Simulation summary

Calculations on holes in zinc metaarsenite [P2₁/c, #14] with r2SCAN with spin–orbit coupling yield a Seebeck coefficient at 300 K (doping 1e+18 per cm³) of 709 μV/K, a Seebeck coefficient at 300 K (doping 1e+19 per cm³) of 510 μV/K, a Seebeck coefficient at 300 K (doping 1e+20 per cm³) of 313 μV/K and a Seebeck coefficient at 300 K (doping 1e+21 per cm³) of 122 μV/K.

With r²SCAN, we obtain for X2-Sc2SiO5 [C2/c] a mean Bader charge (Sc) of 2.15 e, a mean Bader charge (Si) of 3.32 e and a mean Bader charge (O) of -1.52 e.

Calculations on Mg₆S₅Se [P-3m1, #164] with GGA-PBEsol yield a lowest optical phonon at the zone centre (negative if imaginary) of 69.62 cm⁻¹.

With r2SCAN with spin–orbit coupling, we obtain for electrons in SrP2O6 [P21/c] a Seebeck coefficient at 900 K (doping 1e+18 per cm³) of -553 μV/K, a Seebeck coefficient at 900 K (doping 1e+19 per cm³) of -356 μV/K and a Seebeck coefficient at 900 K (doping 1e+20 per cm³) of -173 μV/K.

Calculations on La₇GeBi₂N₂ [I4/mmm, #139] with r2SCAN+rVV10 yield a field gradient Vzz (Ge) of -0.73 ×10²¹ V/m², a field gradient's asymmetry (Ge) of 0.00, a quadrupole coupling size (Ge) of 3.44 MHz, a highest NQR line (Ge) of 0.573 MHz, a field gradient Vzz (Bi) of -10.8 ×10²¹ V/m² and a field gradient's asymmetry (Bi) of 0.00.

With r²SCAN, we obtain for SrMg5Sn2 [Immm] a shear modulus of 29.4 GPa, a Young's modulus of 71.0 GPa, a Poisson ratio of 0.21, a density of 3.50 g/cm³, a hydrostatic bulk modulus of 40.6 GPa and a universal anisotropy index of 0.10.

With r2SCAN and r2SCAN+rVV10, we obtain for Ba₂SeS₆ [P-1, #2] an electronic permittivity of 5.59, an ionic permittivity of 6.00, a refractive index of 2.36, a birefringence of 0.461, a reflectance below the gap of 0.164 and an electronic polarisability of 35.8 Å³ per formula unit.

Calculations on Zn₃Ga₄Al [R-3m, #166] with r²SCAN yield a field gradient Vzz (Al) of 1.68 ×10²¹ V/m², a field gradient's asymmetry (Al) of 0.00, a quadrupole coupling size (Al) of 5.96 MHz and a highest NQR line (Al) of 1.79 MHz.

Calculations on Au₃Ga₂Sn [Pmma, #51] with r²SCAN yield a unscreened plasma energy of free electrons of 6.02 eV, a least unscreened plasma energy over polarisations of 4.74 eV, a lowest plasmon of 12.30 eV, a plasmonic quality −ε1/ε2 at 633 nm of 0.60, a sunlight absorbed by an opaque piece of 25 % and a daylight through a 10 nm film of 19 %.

Calculations on hexagonal hafnium diboride (-1.5% uniaxial strain along [11-20]) with r²SCAN yield a density of states within about 0.2 eV of the Fermi level of 0.089 states/eV per atom, an energy relative to the unstrained cell of 4.180 meV/atom and a uniaxial stress, positive in tension of -9.194 GPa.

Calculations on V₆AuAl₅ [Immm, #71] with r²SCAN yield a nearest neighbours (Au–Al) of 2.61 Å, a nearest neighbours (V–Al) of 2.65 Å and a nearest neighbours (V–V) of 2.65 Å.

Calculations on BiRhS [P2₁3, #198] with HSE06 with spin–orbit coupling yield a undoped Seebeck coefficient (600 K) of 346 μV/K and a undoped Seebeck coefficient (900 K) of 204 μV/K.